DFT results

## TiPd2Pt (space group I4/mmm)
r²SCAN results
states at Fermi level: 0.28 per eV per atom